[r2SCAN with hybrid band edges] amorphous Si0.8Hf0.2O2 gate dielectric on Ge7Sn (remark: a learned potential made the glass; this method failed its lab check): ΔEc (barrier for electrons) = 4.623 eV, ΔEv (barrier for holes) = 4.314 eV
[r2SCAN with HSE06 band edges] La3Sn7/aluminum antimonide (110) contact (remark: this method failed its lab check): electron injection barrier = 0.82 eV, hole injection barrier = 0.75 eV
[r2SCAN with HSE06 band edges] LaZn5/aluminum antimonide (001) contact (remark: this method failed its lab check): electron injection barrier = 0.56 eV, hole injection barrier = 1.02 eV
[r2SCAN+rVV10 with HSE06 band edges] lanthanum monotelluride (100) on a magnesium carbonate (10-14) substrate (remark: this method failed a lab check: a barrier's change between two metals on one substrate): electron injection barrier = 1.29 eV, hole injection barrier = 5.86 eV
[r2SCAN with HSE06 band edges] HfMo2/boron phosphide (001) contact (remark: this method failed its lab check): electron injection barrier = 0.97 eV, hole injection barrier = 0.98 eV
[r2SCAN+rVV10 with HSE06 band edges] copper dialuminide (101) on a rubidium fluoride (100) substrate (remark: this method failed a lab check: a barrier's change between two metals on one substrate): electron injection barrier = 1.40 eV, hole injection barrier = 6.34 eV
[r2SCAN+rVV10 with HSE06 band edges] aluminum(110) on a tin(IV) fluoride (001) substrate, coincidence cell 2 (remark: this method failed a lab check: a barrier's change between two metals on one substrate): electron injection barrier = -0.244 eV, hole injection barrier = 5.79 eV
[r2SCAN with HSE06 band edges] ZrSi2 on Si(001), with segregated Sc (remark: this method failed its lab check): electron injection barrier = 0.38 eV, hole injection barrier = 0.74 eV